Calculated properties

[r2SCAN+U] Ca2MnFeO5 (space group Pnma): rms displacement of Fe along the a axis at 298 K = 0.075 Å, √⟨u_b²⟩ of Fe at 298 K = 0.065 Å, rms displacement of Fe along c at 298 K = 0.076 Å, rms displacement of O along the a axis at 298 K = 0.092 Å, √⟨u_b²⟩ of O at 298 K = 0.088 Å, rms displacement of O along c at 298 K = 0.087 Å
[r2SCAN+U] Ba7Cr(BO3)6 (space group P-1): rms displacement of Ba along the a axis at 298 K = 0.100 Å, √⟨u_b²⟩ of Ba at 298 K = 0.101 Å, rms displacement of Ba along c at 298 K = 0.101 Å, rms displacement of Cr along the a axis at 298 K = 0.078 Å, √⟨u_b²⟩ of Cr at 298 K = 0.076 Å, rms displacement of Cr along c at 298 K = 0.076 Å
[r²SCAN] monoclinic Bi2O6S (space group C2/c): rms displacement of Bi along the a axis at 298 K = 0.084 Å, √⟨u_b²⟩ of Bi at 298 K = 0.093 Å, rms displacement of Bi along c at 298 K = 0.089 Å, rms displacement of S along the a axis at 298 K = 0.087 Å, √⟨u_b²⟩ of S at 298 K = 0.075 Å, rms displacement of S along c at 298 K = 0.078 Å
[r2SCAN+U] triclinic SnVO5P (space group P-1): rms displacement of P along the a axis at 298 K = 0.071 Å, √⟨u_b²⟩ of P at 298 K = 0.067 Å, rms displacement of P along c at 298 K = 0.066 Å, rms displacement of O along the a axis at 298 K = 0.092 Å, √⟨u_b²⟩ of O at 298 K = 0.092 Å, rms displacement of O along c at 298 K = 0.089 Å
[r²SCAN] Sc4Zr3O12 (space group P-1): rms displacement of O along the a axis at 298 K = 0.080 Å, √⟨u_b²⟩ of O at 298 K = 0.080 Å, rms displacement of O along c at 298 K = 0.079 Å
[r2SCAN+rVV10] trigonal magnesium antimonide Mg3Sb2 (space group P-3m1): rms displacement of Mg along c at 298 K = 0.132 Å, rms vibrational amplitude of magnesium in a direction perpendicular to c at 298 K = 0.134 Å, rms displacement of Sb along c at 298 K = 0.104 Å, rms vibrational amplitude of antimony in a direction perpendicular to c at 298 K = 0.113 Å
[r2SCAN+rVV10] β-HfNBr: rms displacement of Hf along c at 298 K = 0.072 Å, rms vibrational amplitude of hafnium in a direction perpendicular to c at 298 K = 0.061 Å, rms displacement of N along c at 298 K = 0.077 Å, rms vibrational amplitude of nitrogen in a direction perpendicular to c at 298 K = 0.070 Å, rms displacement of Br along c at 298 K = 0.084 Å, rms vibrational amplitude of bromine in a direction perpendicular to c at 298 K = 0.089 Å
[r2SCAN+U] rhombohedral NiFe2P3O12 (space group R-3c): rms displacement of O along c at 298 K = 0.103 Å, rms vibrational amplitude of oxygen in a direction perpendicular to c at 298 K = 0.105 Å
[r²SCAN] tetragonal FeCu2SiSe4 (space group I-42m): rms displacement of Se along c at 298 K = 0.097 Å, rms vibrational amplitude of selenium in a direction perpendicular to c at 298 K = 0.098 Å
[r2SCAN+rVV10] monoclinic CuSe2Br (space group P21/c): rms displacement of Cu along the a axis at 298 K = 0.115 Å, √⟨u_b²⟩ of Cu at 298 K = 0.144 Å, rms displacement of Cu along c at 298 K = 0.169 Å, rms displacement of Se along the a axis at 298 K = 0.116 Å, √⟨u_b²⟩ of Se at 298 K = 0.133 Å, rms displacement of Se along c at 298 K = 0.148 Å
[r²SCAN] hexagonal Y-Co-Ga compound YCo3Ga2 (space group P6/mmm): rms displacement of Y along c at 298 K = 0.101 Å, rms vibrational amplitude of yttrium in a direction perpendicular to c at 298 K = 0.078 Å, rms displacement of Co along c at 298 K = 0.068 Å, rms vibrational amplitude of cobalt in a direction perpendicular to c at 298 K = 0.082 Å, rms displacement of Ga along c at 298 K = 0.070 Å, rms vibrational amplitude of gallium in a direction perpendicular to c at 298 K = 0.085 Å
[r²SCAN] orthorhombic yttrium tungsten nitride YWN3 (space group Ama2): rms displacement of N along the a axis at 298 K = 0.072 Å, √⟨u_b²⟩ of N at 298 K = 0.093 Å, rms displacement of N along c at 298 K = 0.088 Å
[r2SCAN+rVV10] orthorhombic yttrium carbide Y3C (space group Immm): rms displacement of Y along the a axis at 298 K = 0.086 Å, √⟨u_b²⟩ of Y at 298 K = 0.087 Å, rms displacement of Y along c at 298 K = 0.090 Å, rms displacement of C along the a axis at 298 K = 0.091 Å, √⟨u_b²⟩ of C at 298 K = 0.088 Å, rms displacement of C along c at 298 K = 0.095 Å
[r²SCAN] Sr3Mg2Cu2P4 (space group P-3m1): rms displacement of Sr along c at 298 K = 0.087 Å, rms vibrational amplitude of strontium in a direction perpendicular to c at 298 K = 0.088 Å, rms displacement of Mg along c at 298 K = 0.089 Å, rms vibrational amplitude of magnesium in a direction perpendicular to c at 298 K = 0.089 Å, rms displacement of Cu along c at 298 K = 0.094 Å, rms vibrational amplitude of copper in a direction perpendicular to c at 298 K = 0.097 Å
[r2SCAN+U] triclinic FeB2O4 (space group P-1): rms displacement of O along the a axis at 298 K = 0.062 Å, √⟨u_b²⟩ of O at 298 K = 0.067 Å, rms displacement of O along c at 298 K = 0.067 Å
[r²SCAN] MgZnS2 (space group Pmc21): rms displacement of S along the a axis at 298 K = 0.099 Å, √⟨u_b²⟩ of S at 298 K = 0.097 Å, rms displacement of S along c at 298 K = 0.099 Å
[r2SCAN+rVV10] ErSeI (space group Pmmn): rms displacement of I along the a axis at 298 K = 0.115 Å, √⟨u_b²⟩ of I at 298 K = 0.192 Å, rms displacement of I along c at 298 K = 0.125 Å
[r²SCAN] trigonal scandium tin oxide Sc6Sn2O (space group P-3m1): rms displacement of Sc along c at 298 K = 0.083 Å, rms vibrational amplitude of scandium in a direction perpendicular to c at 298 K = 0.085 Å, rms displacement of Sn along c at 298 K = 0.081 Å, rms vibrational amplitude of tin in a direction perpendicular to c at 298 K = 0.078 Å, rms displacement of O along c at 298 K = 0.079 Å, rms vibrational amplitude of oxygen in a direction perpendicular to c at 298 K = 0.085 Å
[r²SCAN] Bi2Mo3O12 (space group P21/c): rms displacement of O along the a axis at 298 K = 0.114 Å, √⟨u_b²⟩ of O at 298 K = 0.105 Å, rms displacement of O along c at 298 K = 0.122 Å
[r2SCAN+U+rVV10] orthorhombic cesium potassium cobalt chloride Cs2KCoCl6 (space group Immm): rms displacement of Co along the a axis at 298 K = 0.120 Å, √⟨u_b²⟩ of Co at 298 K = 0.119 Å, rms displacement of Co along c at 298 K = 0.118 Å, rms displacement of Cl along the a axis at 298 K = 0.200 Å, √⟨u_b²⟩ of Cl at 298 K = 0.204 Å, rms displacement of Cl along c at 298 K = 0.197 Å
[r²SCAN] orthorhombic scandium iron silicide ScFe2Si2 (space group Pbcm): rms displacement of Sc along the a axis at 298 K = 0.063 Å, √⟨u_b²⟩ of Sc at 298 K = 0.069 Å, rms displacement of Sc along c at 298 K = 0.063 Å, rms displacement of Fe along the a axis at 298 K = 0.061 Å, √⟨u_b²⟩ of Fe at 298 K = 0.057 Å, rms displacement of Fe along c at 298 K = 0.060 Å
[r²SCAN] rhombohedral sodium bismuth indium sulfide Na4BiIn3S8 (space group R-3m): rms displacement of S along c at 298 K = 0.098 Å, rms vibrational amplitude of sulfur in a direction perpendicular to c at 298 K = 0.097 Å
[r²SCAN] monoclinic ordered MgHf0.5Zr0.5N2 (space group P2/m): rms displacement of Zr along the a axis at 298 K = 0.062 Å, √⟨u_b²⟩ of Zr at 298 K = 0.052 Å, rms displacement of Zr along c at 298 K = 0.052 Å, rms displacement of N along the a axis at 298 K = 0.062 Å, √⟨u_b²⟩ of N at 298 K = 0.061 Å, rms displacement of N along c at 298 K = 0.061 Å
[r2SCAN+rVV10] monoclinic CaHPO4·2H2O (space group Cc): rms displacement of Ca along the a axis at 298 K = 0.089 Å, √⟨u_b²⟩ of Ca at 298 K = 0.096 Å, rms displacement of Ca along c at 298 K = 0.091 Å, rms displacement of H along the a axis at 298 K = 0.187 Å, √⟨u_b²⟩ of H at 298 K = 0.156 Å, rms displacement of H along c at 298 K = 0.181 Å